formula  space group  functional  result
orthorhombic Au6 Hf1 Sc1  Pmm2  DFT (r2SCAN)  E_hull 4 meV/atom; crystal binding energy relative to isolated atoms 4.47 eV/atom; DOS at E_F 0.35 per eV per atom; band value of the electronic specific heat coefficient 6.56 mJ/(mol K²); density ρ 16.25 g/cm^3; E_form (SOC) -0.623 eV/atom
monoclinic C3 Mo2 Nb2  C2/m  DFT (r2SCAN)  E_hull 40 meV/atom; crystal binding energy relative to isolated atoms 7.10 eV/atom; DOS at E_F 0.47 per eV per atom; band value of the electronic specific heat coefficient 7.77 mJ/(mol K²); density ρ 8.10 g/cm^3
Ca2ScNi7P3  I-4m2  DFT (r2SCAN)  E_hull 40 meV/atom; crystal binding energy relative to isolated atoms 4.65 eV/atom; DOS at E_F 0.49 per eV per atom; band value of the electronic specific heat coefficient 15.1 mJ/(mol K²); density ρ 5.67 g/cm^3
orthorhombic Co3 Ga1 Y4  Pmm2  DFT (r2SCAN)  E_hull 82 meV/atom; crystal binding energy relative to isolated atoms 4.39 eV/atom; DOS at E_F 0.75 per eV per atom; band value of the electronic specific heat coefficient 14.16 mJ/(mol K²); density ρ 5.77 g/cm^3